DFT results

- cubic RuNiPtIn (F-43m): HSE06 (remark: another spin order may be lower) M_tot 2.48 μB per formula unit
- Ti6Fe5Ir (Cmmm): r2SCAN M_tot 1.3 μB per formula unit
- hexagonal Na3Ba3Au2 (P-62m): r2SCAN M_tot 0.00 μB per formula unit
- CoNiCu (C2/m): PBEsol (remark: another spin order may be lower) M_tot 2.26 μB per formula unit
- rhombohedral TiVC2 (R-3m): r2SCAN M_tot 0.00 μB per formula unit
- NaY3Sc4Si3Te (P4/nmm): r2SCAN (remark: the magnetic order is undecided) M_tot 3.30 μB per formula unit
- rhombohedral Rb2CdZn3F12 (R-3m): r2SCAN M_tot 2.00 μB per formula unit
- hexagonal NaBeSb (P6_3/mmc): r²SCAN+rVV10 M_tot 0.00 μB per formula unit
- monoclinic SrCa(O2)2 (C2/m): r²SCANh M_tot 0.00 μB per formula unit
- monoclinic Pt10NiPd (Cm): PBEsol (remark: another spin order may be lower) M_tot 2.41 μB per formula unit
- MgSe2 (Pnnm): r²SCAN+rVV10 M_tot 0.00 μB per formula unit
- rhombohedral CuBe3 (R3m): PBE M_tot 0.00 μB per formula unit